TM predicts that Y₃Al₂InN₆ in C2/m has a volume of the unit cell (24 atoms) of 300.9 Å³.
GGA-PBEsol predicts that MnRhCoAl in F4̄3m has a volume of the unit cell (Z = 4) of 196.2 Å³.
GGA-PBEsol predicts that FeCo₃ in Cmmm has a volume of the unit cell of 85.06 Å³ and a number of formula units Z of 2.
GGA-PBE predicts that In2AlSbAs2 in P3m1 has a volume of the unit cell of 176.7 Å³ and a number of atoms in the cell of 6.
HSE gives Sr₂Lu₂O₅ in P4/mmm a volume of the unit cell of 145.1 Å³ and a number of atoms in the cell of 9.
r2SCAN+rVV10 gives Cs₂TiS₄ in C2/c a volume of the unit cell (Z = 4) of 795.8 Å³ and a volume per atom of 28.42 Å³.
r²SCAN predicts that PuO₂ in I4₁/amd has a volume of the unit cell of 206.0 Å³ and a number of atoms in the cell of 12.
r²SCAN gives SrVMnB₆ in Imm2 a volume of the unit cell (18 atoms) of 176.8 Å³.
OFR2 gives C15 HfCo₂ in Fd3̄m a volume of the unit cell of 316.8 Å³ and a number of atoms in the cell of 24.
GGA-PBEsol gives Mg₃Y₄Ag in P4/mmm a volume of the unit cell of 203.7 Å³, a number of atoms in the cell of 8 and a volume per atom of 25.46 Å³.
DFT-LDA gives GePbC₂ in P3m1 a volume of the unit cell (16 atoms) of 239.7 Å³.
r²SCAN gives NbNiGe in Pnma a volume of the unit cell of 169.6 Å³ and a number of formula units Z of 4.
GGA-PBEsol gives SrAu₂Sn₂ in P1̄ a volume of the unit cell (5 atoms) of 124.0 Å³ and a volume per atom of 24.80 Å³.
r2SCAN+D3(BJ) gives Sb₄ScBi₃Se₆Te₆ in Pm a volume of the unit cell of 607.0 Å³ and a number of atoms in the cell of 20.
GGA-PBE gives In2SbAlN4 in I-4 a volume of the unit cell (Z = 2) of 244.2 Å³ and a volume per atom of 15.26 Å³.
SevenNet-l3i5 (machine-learned potential) predicts that MnCo₄Tl₂In in Pmmm (remark: doubtful: it relaxed to a cell whose proportions differ from the given one's by over 8%) has a volume of the unit cell of 125.9 Å³ and a number of atoms in the cell of 8.
SevenNet-0+D3(BJ) (machine-learned potential) predicts that Hg₄ZnS₅ in I4̄m2 has a volume of the unit cell of 492.2 Å³ and a number of formula units Z of 2.
EAM (force field) gives CoPtNi in Imm2 a volume of the unit cell (Z = 2) of 71.97 Å³ and a volume per atom of 12.00 Å³.
r²SCAN gives YAgCr₂O₈ in I4̄ a volume of the unit cell (Z = 2) of 288.0 Å³.
r2SCAN+U predicts that Sr₄ScMoO₈ in P2/m has a volume of the unit cell of 202.2 Å³ and a number of formula units Z of 1.
MACE-MPA-0 (machine-learned potential) gives Sr₃Pb₅O₈ in Cm a volume of the unit cell of 604.1 Å³ and a number of formula units Z of 2.
DFT-LDA predicts that Mn5CuSe6 in R-3 (remark: not the ground state) has a volume of the unit cell (hexagonal axes) of 605.9 Å³ and a number of formula units Z of 3.
PET-OMat-S (machine-learned potential) gives Ca₂ScAuS₆ in Fm3̄m a volume of the unit cell (40 atoms) of 917.6 Å³ and a volume per atom of 22.94 Å³.
r²SCAN gives In₂GaAl₂P₅ in I4̄m2 a volume of the unit cell of 448.8 Å³ and a number of formula units Z of 2.